Calculated properties

compound & space group & theory & result \\
\hline
BeHg$_{2}$ZnS$_{4}$ & #156 & PET-OMAD-S (machine-learned potential) & unit cell volume (Z = 1) 165.7 Å³ \\
Sn$_{5}$Ge$_{2}$Si$_{3}$ & #44 & HSE06 & unit cell volume (20 atoms) 552.2 Å³ \\
K3Pm2YSe6 & C2/m & r2SCAN+rVV10 & unit-cell volume (Z = 2) 709.0 Å³ \\
NbMoS$_{3}$Se & #156 & r2SCAN+D3(BJ) & cell volume 230.7 Å³; number of atoms in the cell 12 \\
NbTaC$_{2}$ & #123 & PBE & unit cell volume 44.96 Å³; number of formula units Z 1 \\
SnGeS$_{2}$Se$_{2}$ & #16 & rVV10 & unit cell volume (12 atoms) 351.6 Å³ \\
YMnCoB2 & I-4m2 & r²SCAN & cell volume V (Z = 2) 121.4 Å³ \\
wurtzite BP & P63mc & r²SCAN & volume of the conventional unit cell (4 atoms) 46.69 Å³ \\
ZrIr7 & Fm-3m & GFN1-xTB (tight binding) & volume of the conventional unit cell 526.3 Å³; number of atoms in the cell 32; volume per atom 16.45 Å³ \\
LaCu$_{2}$Si$_{2}$ & #139 & r²SCAN & cell volume V 170.2 Å³; number of formula units Z 2; volume per atom 17.02 Å³ \\
TaPdSi & Pnma & PBE & unit cell volume (12 atoms) 182.4 Å³; volume per atom 15.20 Å³ \\
Cu$_{2}$CdGeTe$_{4}$ & #82 & MACE-MPA-0+D3(BJ) (machine-learned potential) & cell volume 455.6 Å³; number of atoms in the cell 16 \\
L12 ScIn$_{3}$ & - & PBEsol & cell volume V 88.31 Å³; number of formula units Z 1 \\
WNi & #63 & r²SCAN & volume of the unit cell (Z = 4) 104.3 Å³; volume per atom 13.04 Å³ \\
BaLaNaS$_{3}$ & #63 & WC & cell volume V 636.5 Å³; number of formula units Z 4 \\
SrScCuTe$_{3}$ & #11 & PBEsol & conventional cell volume 332.0 Å³; number of atoms in the cell 12 \\
Sr$_{3}$CaTi$_{4}$O$_{12}$ & #5 & r²SCAN & unit cell volume 470.4 Å³; number of formula units Z 2 \\
IrNi$_{2}$InB & #123 & PBEsol & conventional cell volume 62.43 Å³; number of atoms in the cell 5 \\
PdBr$_{3}$ & #12 & rVV10 & cell volume V (16 atoms) 434.4 Å³ \\
NiCu & P-3m1 & PBE & unit cell volume 45.64 Å³; number of formula units Z 2 \\
CuHg$_{2}$BSe$_{2}$S$_{2}$ & #1 & r²SCAN & volume of the conventional unit cell (Z = 1) 166.5 Å³ \\
Mg$_{7}$Ag$_{2}$Ga & #156 & r²SCAN & unit cell volume (Z = 1) 214.0 Å³ \\
MgCdZnSe3 & P3m1 & PBEsol & unit-cell volume 152.9 Å³; number of atoms in the cell 6 \\
BaGa$_{2}$Si$_{2}$ & #62 & r²SCAN & unit cell volume 456.4 Å³; number of formula units Z 4; volume per atom 22.82 Å³ \\
MgAg$_{3}$In$_{3}$ & #148 & r²SCAN & unit cell volume (hexagonal axes) 932.0 Å³; number of atoms in the cell 42; volume per atom 22.19 Å³ \\
Mg2LaPt2 & I4/mmm & HSE03 & cell volume (10 atoms) 212.0 Å³ \\
Mg$_{2}$ZnAl & #194 & AM05 & unit-cell volume (8 atoms) 151.7 Å³; volume per atom 18.96 Å³ \\
BeHBO$_{3}$ & #1 & r2SCAN0 & cell volume (Z = 1) 40.68 Å³; volume per atom 6.780 Å³ \\
Ca3GeO5 & P-43m & rigid-ion Morse (force field) & volume of the conventional unit cell 133.5 Å³; number of atoms in the cell 9 \\
SrSbI & #129 & optB86b-vdW & volume of the unit cell (6 atoms) 199.9 Å³ \\
WMoRhPt & #47 & PBEsol & unit cell volume 58.58 Å³; number of atoms in the cell 4 \\
KAl(CO$_{3}$)$_{2}$ & #148 & PBE & conventional cell volume (hexagonal axes) 356.1 Å³; number of atoms in the cell 30; volume per atom 11.87 Å³ \\